According to DFT-r2SCAN, Au2RuY3 in P4/mmm, No. 123 has an interband ε2 (0.5 eV) of 47, an interband ε2 (0.75 eV) of 36, an interband ε2 (1 eV) of 29, an interband ε2 (1.25 eV) of 19, an interband ε2 (1.5 eV) of 15 and an interband ε2 (2 eV) of 12.

At the DFT-r2SCAN level, CuRh2Sb in Fm-3m, No. 225 shows an interband ε2 (3 eV) of 11 and an interband ε2 (5 eV) of 8.1.

According to DFT-r2SCAN, PbNiSc in P-62m, No. 189 has an interband ε2 (3 eV) of 20 and an interband ε2 (5 eV) of 8.5.

At the DFT-r2SCAN level, ZnAu2Pd2La in Cmmm, No. 65 shows an interband ε2 (0.5 eV) of 72, an interband ε2 (0.75 eV) of 42, an interband ε2 (1 eV) of 23, an interband ε2 (1.25 eV) of 18, an interband ε2 (1.5 eV) of 18 and an interband ε2 (2 eV) of 14.